* Sr2BiGaSe5 (Cmc21), at 300 K: r2SCAN+rVV10 median free path ℓ of the phonons that carry heat 16 nm, median group speed of heat-conducting phonon modes 1.6 km/s, median heat-carrier lifetime 9.4 ps
* Pt6 Si5 (#11), at a temperature of 300 K: DFT-r2SCAN median free path ℓ of the phonons that carry heat 33 nm, median group speed of heat-conducting phonon modes 2.1 km/s, median heat-carrier lifetime 14 ps
* MgCr2Te4 (Fd-3m), at 300 K: r2SCAN+rVV10 median free path ℓ of the phonons that carry heat 110 nm, median group speed of heat-conducting phonon modes 1.9 km/s, median heat-carrier lifetime 54 ps
* SrGa2Se4 (Cccm), at 300 K: r2SCAN+rVV10 median free path ℓ of the phonons that carry heat 27 nm, median group speed of heat-conducting phonon modes 1.9 km/s, median heat-carrier lifetime 14 ps
* Ba1 Ca1 Mn2 O5 (#123), at a temperature of 300 K: r2SCAN+U median free path ℓ of the phonons that carry heat 20 nm, median group speed of heat-conducting phonon modes 3.3 km/s, median heat-carrier lifetime 6.8 ps
* Mg1 O8 P2 Sr1 V1 (#2), at a temperature of 300 K: r2SCAN+U median free path ℓ of the phonons that carry heat 24 nm, median group speed of heat-conducting phonon modes 3.2 km/s, median heat-carrier lifetime 6.7 ps
* S1 Se1 Te1 Zr1 (#11), at a temperature of 600 K: r2SCAN+rVV10 median free path ℓ of the phonons that carry heat 19 nm, median group speed of heat-conducting phonon modes 2.1 km/s, median heat-carrier lifetime 7.8 ps
* Ba2 Ga1 O5 Sc1 (#74), at a temperature of 300 K: DFT-r2SCAN median free path ℓ of the phonons that carry heat 25 nm, median group speed of heat-conducting phonon modes 2.8 km/s, median heat-carrier lifetime 7.4 ps
* Pb7 Sn1 Te8 (#225), at a temperature of 300 K: r2SCAN+rVV10 median free path ℓ of the phonons that carry heat 3.7 nm, median group speed of heat-conducting phonon modes 1.3 km/s, median heat-carrier lifetime 2.7 ps
* Ba3 Mo1 O9 Rh2 (#194), at a temperature of 300 K: DFT-r2SCAN median free path ℓ of the phonons that carry heat 23 nm, median group speed of heat-conducting phonon modes 2.6 km/s, median heat-carrier lifetime 8.3 ps
* Ti<sub>3</sub>GaC<sub>2</sub> MAX phase, at a temperature of 300 K: DFT-r2SCAN median free path ℓ of the phonons that carry heat 34 nm, median group speed of heat-conducting phonon modes 4.0 km/s, median heat-carrier lifetime 8.6 ps
* NdPO4 (P6222), at 300 K: DFT-r2SCAN median free path ℓ of the phonons that carry heat 31 nm, median group speed of heat-conducting phonon modes 3.0 km/s, median heat-carrier lifetime 8.6 ps
* tantalum(IV) oxide (TaO<sub>2</sub>) (#61), at a temperature of 600 K: DFT-r2SCAN median free path ℓ of the phonons that carry heat 23 nm, median group speed of heat-conducting phonon modes 2.7 km/s, median heat-carrier lifetime 7.3 ps
* Cs2 Pa1 Se6 Y2 (#12), at a temperature of 300 K: r2SCAN+rVV10 median free path ℓ of the phonons that carry heat 15 nm, median group speed of heat-conducting phonon modes 1.6 km/s, median heat-carrier lifetime 10 ps
* SrZnO2 (R-3m), at 600 K: DFT-r2SCAN median free path ℓ of the phonons that carry heat 18 nm, median group speed of heat-conducting phonon modes 2.6 km/s, median heat-carrier lifetime 6.3 ps
* Cu2HgSnSe3S (Cm), at 300 K: DFT-r2SCAN median free path ℓ of the phonons that carry heat 75 nm, median group speed of heat-conducting phonon modes 1.7 km/s, median heat-carrier lifetime 33 ps